According to HSEsol, Mn2CoZn in P4mm has a cell volume V (4 atoms) of 57.17 Å³.

At the r2SCAN meta-GGA level, Co3Ni in P4/mmm shows a cell volume V (Z = 1) of 42.91 Å³ and a volume per atom of 10.73 Å³.

At the MACE-MPA-0 (machine-learned potential) level, BaY2S2Se2 in Cccm shows a cell volume V of 901.0 Å³, a number of formula units Z of 4 and a volume per atom of 32.18 Å³.

According to OFR2, Fe2Pd5Ni2Si in P4/mmm has a cell volume V (10 atoms) of 131.2 Å³ and a volume per atom of 13.12 Å³.

At the DFT (PBEsol) level, Mo3Al3SiGe2 in C2 shows a cell volume V (18 atoms) of 261.9 Å³ and a volume per atom of 14.55 Å³.

According to DFT-LDA, MgCdSSe in P3m1 has a cell volume V of 301.4 Å³ and a number of formula units Z of 3.

At the DFT (PBE) level, CuO in P42/mmc shows a cell volume V (4 atoms) of 44.74 Å³.

At the r2SCAN+U level, La3Mn2As2F7 in P4mm shows a cell volume V of 282.4 Å³ and a number of atoms in the cell of 14.

According to DFT-LDA, Tl2PBi in I-42d has a cell volume V (Z = 4) of 515.3 Å³ and a volume per atom of 32.20 Å³.

At the r2SCAN meta-GGA level, LaY4Si2O12 in C2/m shows a cell volume V (Z = 2) of 477.8 Å³.

At the PET-MAD-S 1.6 (machine-learned potential) level, TaB in P21/m shows a cell volume V of 44.91 Å³, a number of atoms in the cell of 4 and a volume per atom of 11.23 Å³.

According to r2SCAN+rVV10, K3LuAs2 in Ibam has a cell volume V of 833.3 Å³ and a number of formula units Z of 4.

At the Stillinger-Weber (force field) level, Cd5HgS6 in Pm shows a cell volume V (Z = 1) of 298.6 Å³.

At the r2SCAN meta-GGA level, clinoenstatite (magnesium metasilicate) shows a cell volume V of 415.2 Å³ and a number of formula units Z of 8.

At the r2SCAN meta-GGA level, TlLaW2O8 in I-4 shows a cell volume V of 371.0 Å³ and a number of atoms in the cell of 24.

At the MACE-MPA-0 (a learned potential that was trained on PBE), at its own relaxed structure and not DFT's level, half-Heusler ZrNiSn in F-43m shows a cell volume V (12 atoms) of 232.0 Å³.

According to r2SCAN meta-GGA, CaNbSbO6 in P-31c has a cell volume V of 241.2 Å³ and a number of formula units Z of 2.

At the Tersoff (force field) level, hexagonal diamond silicon shows a cell volume V of 80.14 Å³ and a number of atoms in the cell of 4.

According to DFT (PBEsol), CdCu4In in F-43m has a cell volume V (24 atoms) of 342.9 Å³ and a volume per atom of 14.29 Å³.

According to r2SCAN meta-GGA, CoCuAl2 in Fm-3m has a cell volume V of 192.9 Å³ and a number of formula units Z of 4.

At the SevenNet-l3i5 (machine-learned potential) level, Sr4MgCdP2As2 in Pm shows a cell volume V of 287.3 Å³, a number of formula units Z of 1 and a volume per atom of 28.73 Å³.

At the r2SCAN meta-GGA level, B1 indium(III) nitride shows a cell volume V of 101.4 Å³, a number of formula units Z of 4 and a volume per atom of 12.67 Å³.

According to PBE+D4, CsLaAl2As2 in Pm has a cell volume V of 203.7 Å³ and a number of formula units Z of 1.

At the DFT (PBEsol) level, TiTaCN in R3m shows a cell volume V (hexagonal axes, 12 atoms) of 122.8 Å³.